Simulation summary

Cs2F5Ni (P4/mmm) by r2SCAN+U => shear modulus 15.1 GPa, Young's modulus 38.1 GPa, Poisson ratio 0.26, density 4.17 g/cm³, hydrostatic bulk modulus 24.5 GPa, universal anisotropy index 1.1
CdMgP4Si2 (101) surface (I-4), top layer a half-occupied layer of P, then Mg, from the bulk band edges by HSE => surface ionization energy 5.4 eV
NiO6U2 (P321) by r2SCAN+U => highest phonon frequency 740 cm-1, mean phonon frequency 305 cm-1, Debye temperature of the mean phonon frequency 585 K, widest phonon gap 105 cm-1, zero point energy 56.7 meV/atom, isochoric specific heat at 298 K 0.291 J/(g K)
As2Ga2O7Sr (R32) by r2SCAN shifted to the HSE06 gap => onset of direct absorption at 1 per μm 5.52 eV, calculated onset above band gap 0.14 eV, onset of direct absorption at 10 per μm 5.53 eV, direct absorption at 589 nm 0.00 per μm, efficiency of an ideal solar cell 0.5 μm thick by direct absorption 0.0 %
Ag2SiSe3 (Cc) by r²SCAN => powder d 22.8 pm/V, largest d with pump and harmonic polarised alike 35.5 pm/V, Miller ratio 0.076 pm/V
strontium thioaluminate (Cccm) by r²SCAN => vibrational free energy (50 K) 46 meV/atom, vibrational free energy (100 K) 44 meV/atom, vibrational free energy (200 K) 30 meV/atom, vibrational free energy (298 K) 6 meV/atom, vibrational free energy (600 K) -105 meV/atom, vibrational free energy (1000 K) -311 meV/atom
AlMn3Ta2 (R-3m) by r2SCAN with spin-orbit coupling, self-consistent => self-consistent anisotropy constant K in r2SCAN 5.17 MJ/m³, self-consistent anisotropy energy per magnetic atom in r2SCAN 0.928 meV
HfS2 (Fd-3m), Nb on Hf's site, in the growth that favours it most by r2SCAN with HSE06 band edges => formation energy with Fermi level in mid gap 0.31 eV
Cu2CdSnSeS3 (Cm), (10-1) surface by r2SCAN+rVV10 (remark: may be polar) => surface energy 0.6 J/m2
AgBaTe3Y (Cmcm), K incorporated on the Ba sublattice, growth conditions giving the lowest defect formation energy by r2SCAN+rVV10 with HSE06 band edges => formation energy with Fermi level at valence band top (charge 0) 0.32 eV, formation energy with Fermi level at valence band top (charge -1) 0.34 eV
Bi2Al4O9 (010) (Pbam)/ZnSe (110) (F-43m) stack by r2SCAN+rVV10 with HSE06 band edges => valence offset (film less substrate) -1.61 eV, conduction offset (film less substrate) -0.09 eV
Tutton salt K2Cu(SO4)2·6H2O by r²SCAN => electron mass (along a) 45 m_e
black orthorhombic cesium lead triiodide by HSE => calculated band gap 2.3 eV
CaMn2P2 (I4/mmm) by HSE => calculated band gap 0.0 eV
alpha-Si3N4 (P31c), Zn on Si's site, site 6c at 0.09 0.83 0.29 by HSE (remark: further charges may be stable) => emission width at 300 K (electron capture at charge -1) 0.70 eV
Cd4SnSe3Te2 (R3m) by r²SCAN => formation energy -0.5 eV/atom
orthorhombic perovskite yttrium scandate, Zr incorporated on the Sc sublattice by r2SCAN with HSE06 band edges (remark: further charges may be stable) => transition level above valence band (+1/-2) 5.42 eV, transition level below conduction band (+1/-2) 0.91 eV, transition level above valence band (-2/-3) 6.10 eV
CoFe3Hf2 (R-3m) by r²SCAN => states at the Fermi level per eV per atom of its element (Hf 5d) 0.48, states at the Fermi level per eV per atom of its element (Fe 3d) 0.44, states at the Fermi level per eV per atom of its element (Co 3d) 0.45
amorphous Nb58Ti32Zr10 oxide by r²SCAN (remark: a learned potential made the glass) => static dielectric constant 25.342
C23H16S (P-1) by r2SCAN+rVV10 => electron mass (at 4° from a) 2.4 m_e, electron mass (at 11° from the normal to the ab plane) 11 m_e, electron mass (at 9° from the normal to the ac plane) 49 m_e
AgGaLa2 (P4/mmm) by r²SCAN => bulk modulus 54 GPa
MgB7 (010) (Imma)/Ge (110) (Fd-3m) interface by r2SCAN+rVV10 => work of separation 3.26 J/m², shortest distance across 2.14 Å, interface dipole -0.816 eV
Zr2Rh4Pt2B (I4/mmm) by r²SCAN => resistivity times mean free path along worst axis 19.1 ×10⁻¹⁶ Ω m²
RhW2 (Fd-3m) by r²SCAN => lowest optical phonon at the zone centre (negative if imaginary) 51.27 cm⁻¹
CrHfN (P4/nmm) by r²SCAN => log moment slope with log volume 2.87, hydrostatic bulk modulus 199 GPa
MoTa3W4 (P4/mmm) by r²SCAN (remark: metallic, and in good metals electrons carry most of the heat) => electronic thermal conductivity by Wiedemann Franz at 300 K 150 W/(m K), bulk over shear modulus 2.57, longitudinal sound speed 4.87 km/s, transverse sound speed 2.47 km/s, mean sound speed 2.76 km/s, Debye temperature 323 K, minimum lattice thermal conductivity 0.84 W/(m K)
TiSnSe (P4/nmm) by r²SCAN => formation energy -0.6 eV/atom
GaRh2Th2 (Immm) by r²SCAN => magnetic moment 0.0 μB/atom
LaO4TiTl (P4/nmm) by r2SCAN+rVV10 => calculated band gap 2.7 eV
Ba2NbO6Zr (Fm-3m), under an applied pressure of 6 GPa by optB88-vdW => volume 14 Å³/atom
AsLa2Te (R3m) by HSE => density of states within about 0.2 eV of the Fermi level 0.557 states/eV per atom, mean Fermi velocity 3.729 10⁵ m/s
H4NaO8PS (P2_1) by HSE => calculated band gap 7.8 eV